DFT (r2SCAN) predicts that CaBi4Si3O13 (P63) has a rms displacement along one axis at 298 K (Ca) of 0.104 Å, a rms displacement along one axis at 298 K (Bi) of 0.084 Å, a rms displacement along one axis at 298 K (Si) of 0.074 Å and a rms displacement along one axis at 298 K (O) of 0.112 Å. r2SCAN+U predicts that MgNiP2O7 (C2) has a rms displacement along one axis at 298 K (Mg) of 0.088 Å, a rms displacement along one axis at 298 K (Ni) of 0.078 Å, a rms displacement along one axis at 298 K (P) of 0.068 Å and a rms displacement along one axis at 298 K (O) of 0.106 Å.